DFT results

| compound | space group | method | result |
|---|---|---|---|
| ZrTiSnS6 | R3 | rev-vdW-DF2 | cell volume V (hexagonal axes, 27 atoms) 583.5 Å³ |
| B3AlP2As2 | R3m | PET-OMat-S (machine-learned potential) | cell volume (hexagonal axes, 24 atoms) 352.1 Å³; volume per atom 14.67 Å³ |
| ordered LiTa0.5Nb0.5O3 | R3, no. 146 | HSE06 | volume of the conventional unit cell (hexagonal axes) 315.3 Å³; number of atoms in the cell 30 |
| TiSnS4 | Imma, no. 74 | MACE-MPA-0 (machine-learned potential) | volume of the conventional unit cell 532.3 Å³; number of atoms in the cell 24 |